We ran r2SCAN shifted to the HSE06 gap on KNbS2 [P63/mmc] and found that its computed excess of the optical onset over the energy gap is 0.31 eV, its photon energy hν at the 10 per micron onset of direct absorption is 1.63 eV, its direct optical absorption coefficient α at λ = 589 nm is 39 per μm and its limiting efficiency of a 0.5-micrometre-thick solar cell based on the direct absorption spectrum is 23.1 %.
When Ba2AgAu4Ga3 [P-4m2] is calculated with DFT-r2SCAN, the imaginary part of the interband dielectric function at 0.5 eV is 64, the imaginary part of the interband dielectric function at 0.75 eV is 39, the imaginary part of the interband dielectric function at 1 eV is 32, the imaginary part of the interband dielectric function at 1.25 eV is 26, the imaginary part of the interband dielectric function at 1.5 eV is 24 and the imaginary part of the interband dielectric function at 2 eV is 16.
When La2MnNi9 [P4/mmm] is calculated with DFT-r2SCAN, the partial DOS of La 5d states at EF per eV and La atom is 0.32, the partial DOS of La 4f states at EF per eV and La atom is 0.034, the partial DOS of Mn 3d states at EF per eV and Mn atom is 0.30 and the partial DOS of Ni 3d states at EF per eV and Ni atom is 0.58.
When O vacancy in Ba2WO3F4 [Cc] (site 4a at 0.06 0.41 0.18) is calculated with r2SCAN with HSE06 band edges (remark: further charges may be stable), the zero-phonon transition energy for hole capture by the q = +1 defect is 3.66 eV, the E_rel (h⁺ capture at q = +1) is 1.31 eV, the mean energy of the phonons coupled to hole capture by a centre of charge +1 is 80 meV, the lower-bound Huang-Rhys factor for capture of a hole by the defect with charge +1 is 16.5 and the luminescence band maximum for radiative capture of a hole by the defect with charge +1 is 2.35 eV.
We ran r2SCAN+rVV10 with HSE06 band edges on a substitutional N impurity at the Se site in SiSeS [C2/m] (remark: further charges may be stable) and found that its ZPL (e⁻ capture at q = 0) is 1.73 eV, its Franck–Condon shift for electron capture at charge 0 is 0.72 eV, its average phonon energy ⟨ħω⟩ for electron trapping at a defect of charge 0 is 51 meV, its HR factor S, lower limit (e⁻ capture, charge state 0) is 14.0, its classical electron capture barrier for charge state 0 is 0.36 eV and its PL peak position for radiative electron capture by the 0 charge state is 1.01 eV.
We ran r2SCAN+rVV10 on Sn6Se5 [C2/m] and found that its net magnetization is 0.00 μB per atom.
When VCoSi [F-43m] is calculated with DFT-PBEsol, the K0 is 208 GPa.
When HoYO2Te [P21/m] is calculated with r2SCAN shifted to the HSE06 gap, the refractive index at 589 nm normal to the bc plane is 2.41, the index of refraction for b-polarized light (589 nm) is 2.47 and the refractive index along the c axis at 589 nm is 2.58.
We ran DFT-r2SCAN on LaPt6Ga4 [P-6m2] and found that its K0 is 175 GPa.
When LaY2S4 [Cmcm] is calculated with DFT-r2SCAN, the K0 is 78 GPa.
We ran DFT-r2SCAN on CaAgAu2Zn2 [P-3m1] and found that its shear modulus is 29.2 GPa, its Young modulus is 77.2 GPa, its Poisson's ratio σ is 0.32, its ρ is 9.74 g/cm³, its bulk modulus B is 65.5 GPa and its elastic anisotropy index Aᵁ is 0.55.
When In2SbAs [P-4m2] is calculated with r2SCAN+rVV10, the DOS at EF is 0.002 per eV per atom.
When AgPdO(AsO4) [C2/c] is calculated with DFT-r2SCAN, the K0 is 109 GPa.
We ran DFT-HSE06 on LiLa2FeO6 [R-3] and found that its ε∞ is 5.64, its index of refraction (n) is 2.37, its birefringence δ is 0.014, its sub-bandgap reflectance is 0.166 and its αe is 16.3 Å³ per formula unit.
We ran r2SCAN+rVV10 on Cs4MgSe3 [P-1] and found that its ΔHf is -1.41 eV atom⁻¹.
We ran r2SCAN with HSE06 band edges on a Lu vacancy defect in Lu5GaS9 [P-1] (Wyckoff 2i, at 0.25 0.49 0.01 in direct coordinates) (remark: further charges may be stable) and found that its ZPL (e⁻ capture at q = +1) is 1.38 eV and its classical electron capture barrier for charge state +1 is 0.00 eV.
When a Bi vacancy defect in BaBi2B4O10 [P21/c] (4e (0.27, 0.65, 0.63), under optimal growth conditions for forming this defect) is calculated with r2SCAN with HSE06 band edges, the formation energy in the -3 charge state with the Fermi level at the valence band maximum is 9.48 eV.
We ran r2SCAN+U on NaPuO(PO4) [C2/c] and found that its electric field gradient (EFG) Vzz at sodium nuclei is -2.16 ×10²¹ V/m², its EFG asymmetry parameter η at the Na site is 0.37, its absolute value of the nuclear quadrupole coupling constant of sodium is 5.43 MHz, its frequency of the uppermost Na NQR line is 2.77 MHz, its electric field gradient (EFG) Vzz at phosphorus nuclei is -0.41 ×10²¹ V/m² and its EFG asymmetry parameter η at the P site is 0.52.
When SrCu5Au7 [Imm2] is calculated with DFT-r2SCAN, the resistivity–mean free path product along the worst axis is 19.4 ×10⁻¹⁶ Ω m².
We ran r2SCAN with HSE06 band edges on F on O's site in scheelite-type ScVO4 [I41/a] (remark: further charges may be stable) and found that its charge-state transition level (0/+) referenced to the VBM is 2.60 eV and its donor ionization energy (0/+) is 1.38 eV.
In experiments on TaS2 (hexagonal), the formation enthalpy is -354 kJ/mol (298 K). When tantalum disulphide (TaS2) [R-3m] is calculated with r2SCAN+rVV10, the ΔHf is -1.18 eV atom⁻¹.
We ran DFT-r2SCAN on rhombohedral Ni3Se2 [R32] and found that its imaginary part of the interband dielectric function at 0.5 eV is 40, its imaginary part of the interband dielectric function at 0.75 eV is 66, its imaginary part of the interband dielectric function at 1 eV is 49, its imaginary part of the interband dielectric function at 1.25 eV is 32, its imaginary part of the interband dielectric function at 1.5 eV is 26 and its imaginary part of the interband dielectric function at 2 eV is 15.
We ran HSE06+BSE on Li2RhO2F [P-3m1] and found that its photon energy of the first optically allowed exciton resonance is 2.992 eV.
When the (0 1 0) facet of BaCoP2O7 [P-1] (outermost layer O, subsurface O and O, from the bulk band edges) is calculated with r2SCAN+U, the VBM depth below vacuum is 6.95 eV.